Calculated properties

crystal & space group & case & theory & result \\
\hline
HfCuKS$_{3}$ & No. 63 & - & r2SCAN with the gap of HSE06, with independent particles & film extinction coefficient at 193 nm 1.23; real part of the film's complex refractive index at 193 nm 2.58 \\
FeCuAlGe & F-43m & double counting: fixed, bands: pbesol, kelvin: 600 & PBEsol+DMFT at 600 K with a fixed double counting & magnetic-ion character at the poorer band edge in DMFT, set to 0 if gapless or if a wide band determines the gap 0.00 % \\
Ta3Be2B4 & C2/m & - & r²SCAN & N_5d(E$_{F}$) of Ta in states/(eV·Ta atom) 0.39; N_2p(E$_{F}$) of B in states/(eV·B atom) 0.053 \\
ZnAgTi$_{2}$ & No. 123 & - & r²SCAN & shear modulus G 60.1 GPa; tensile modulus 154 GPa; Poisson's ratio 0.28; density ρ 6.88 g/cm3; bulk modulus 116 GPa; elastic anisotropy index Aᵁ 0.87 \\